r2SCAN+rVV10 run on amorphous SiO2-BaO (molar ratio 90:10) (remark: a learned potential made the glass) finished: specific heat capacity in the harmonic approximation at 500 K = 0.823 J/g·K, specific heat capacity in the harmonic approximation at 600 K = 0.875 J/g·K
r2SCAN+rVV10 run on amorphous La60Hf40 oxide (remark: a learned potential made the glass) finished: specific heat capacity in the harmonic approximation at 100 K = 0.147 J/g·K, specific heat capacity in the harmonic approximation at 150 K = 0.208 J/g·K, specific heat capacity in the harmonic approximation at 200 K = 0.252 J/g·K, specific heat capacity in the harmonic approximation at 250 K = 0.282 J/g·K, specific heat capacity in the harmonic approximation at 300 K = 0.302 J/g·K, specific heat capacity in the harmonic approximation at 400 K = 0.328 J/g·K
r2SCAN+rVV10 run on amorphous Hf0.74La0.17Si0.09O1.17N0.5 (remark: a learned potential made the glass) finished: specific heat capacity in the harmonic approximation at 500 K = 0.321 J/g·K, specific heat capacity in the harmonic approximation at 600 K = 0.332 J/g·K
r2SCAN+rVV10 run on amorphous HfO2–Ta2O5–La2O3 (57.1 mol% HfO2, 25 mol% Ta2O5, 17.9 mol% La2O3) (remark: a learned potential made the glass) finished: specific heat capacity in the harmonic approximation at 500 K = 0.337 J/g·K, specific heat capacity in the harmonic approximation at 600 K = 0.348 J/g·K
r2SCAN+rVV10 run on amorphous SiO2–B2O3–Al2O3–GeO2 (60.6 mol% SiO2, 18.7 mol% B2O3, 10.3 mol% Al2O3, 10.3 mol% GeO2) (remark: a learned potential made the glass) finished: specific heat capacity in the harmonic approximation at 500 K = 0.975 J/g·K, specific heat capacity in the harmonic approximation at 600 K = 1.04 J/g·K
r2SCAN+rVV10 run on amorphous Si0.73Al0.27O1.36N0.34 (remark: a learned potential made the glass) finished: specific heat capacity in the harmonic approximation at 500 K = 0.978 J/g·K, specific heat capacity in the harmonic approximation at 600 K = 1.04 J/g·K
r2SCAN+rVV10 run on amorphous Se59Si41 (remark: a learned potential made the glass) finished: specific heat capacity in the harmonic approximation at 500 K = 0.408 J/g·K, specific heat capacity in the harmonic approximation at 600 K = 0.414 J/g·K
r2SCAN+rVV10 run on amorphous Si73Mg27 oxynitride with 73% N (remark: a learned potential made the glass) finished: specific heat capacity in the harmonic approximation at 100 K = 0.207 J/g·K, specific heat capacity in the harmonic approximation at 150 K = 0.369 J/g·K, specific heat capacity in the harmonic approximation at 200 K = 0.514 J/g·K, specific heat capacity in the harmonic approximation at 250 K = 0.638 J/g·K, specific heat capacity in the harmonic approximation at 300 K = 0.740 J/g·K, specific heat capacity in the harmonic approximation at 400 K = 0.890 J/g·K
r2SCAN+rVV10 run on amorphous SiO2-TiO2 (molar ratio 95:5) (remark: a learned potential made the glass; the cells have voids) finished: specific heat capacity in the harmonic approximation at 100 K = 0.259 J/g·K, specific heat capacity in the harmonic approximation at 150 K = 0.407 J/g·K, specific heat capacity in the harmonic approximation at 200 K = 0.532 J/g·K, specific heat capacity in the harmonic approximation at 250 K = 0.638 J/g·K, specific heat capacity in the harmonic approximation at 300 K = 0.727 J/g·K, specific heat capacity in the harmonic approximation at 400 K = 0.864 J/g·K
r2SCAN+rVV10 run on amorphous SiO2–Al2O3–Li2O (76.5 mol% SiO2, 16 mol% Al2O3, 7.4 mol% Li2O) (remark: a learned potential made the glass) finished: specific heat capacity in the harmonic approximation at 500 K = 1.02 J/g·K, specific heat capacity in the harmonic approximation at 600 K = 1.09 J/g·K
r2SCAN+rVV10 run on amorphous Hf0.89Al0.11O1.75N0.13 (remark: a learned potential made the glass) finished: specific heat capacity in the harmonic approximation at 100 K = 0.116 J/g·K, specific heat capacity in the harmonic approximation at 150 K = 0.173 J/g·K, specific heat capacity in the harmonic approximation at 200 K = 0.219 J/g·K, specific heat capacity in the harmonic approximation at 250 K = 0.254 J/g·K, specific heat capacity in the harmonic approximation at 300 K = 0.280 J/g·K, specific heat capacity in the harmonic approximation at 400 K = 0.314 J/g·K
r2SCAN+rVV10 run on amorphous SiO2–ZnO–Y2O3–Na2O (64.8 mol% SiO2, 25.3 mol% ZnO, 6 mol% Y2O3, 3.8 mol% Na2O) (remark: a learned potential made the glass) finished: specific heat capacity in the harmonic approximation at 500 K = 0.780 J/g·K, specific heat capacity in the harmonic approximation at 600 K = 0.821 J/g·K
r2SCAN+rVV10 run on amorphous Se44Ge39Si17 (remark: a learned potential made the glass) finished: specific heat capacity in the harmonic approximation at 100 K = 0.226 J/g·K, specific heat capacity in the harmonic approximation at 150 K = 0.280 J/g·K, specific heat capacity in the harmonic approximation at 200 K = 0.310 J/g·K, specific heat capacity in the harmonic approximation at 250 K = 0.327 J/g·K, specific heat capacity in the harmonic approximation at 300 K = 0.338 J/g·K, specific heat capacity in the harmonic approximation at 400 K = 0.350 J/g·K
r2SCAN+rVV10 run on amorphous Al2O3–SiO2–TiO2–BaO (30.7 mol% Al2O3, 45.8 mol% SiO2, 14.4 mol% TiO2, 9.2 mol% BaO) (remark: a learned potential made the glass) finished: specific heat capacity in the harmonic approximation at 500 K = 0.853 J/g·K, specific heat capacity in the harmonic approximation at 600 K = 0.900 J/g·K
r2SCAN+rVV10 run on amorphous Se47Sb31Ge22 (remark: a learned potential made the glass) finished: specific heat capacity in the harmonic approximation at 100 K = 0.202 J/g·K, specific heat capacity in the harmonic approximation at 150 K = 0.236 J/g·K, specific heat capacity in the harmonic approximation at 200 K = 0.251 J/g·K, specific heat capacity in the harmonic approximation at 250 K = 0.259 J/g·K, specific heat capacity in the harmonic approximation at 300 K = 0.263 J/g·K, specific heat capacity in the harmonic approximation at 400 K = 0.268 J/g·K
r2SCAN+rVV10 run on amorphous Ta2O5–TiO2 (57.5 mol% Ta2O5, 42.5 mol% TiO2) (remark: a learned potential made the glass) finished: specific heat capacity in the harmonic approximation at 500 K = 0.402 J/g·K, specific heat capacity in the harmonic approximation at 600 K = 0.417 J/g·K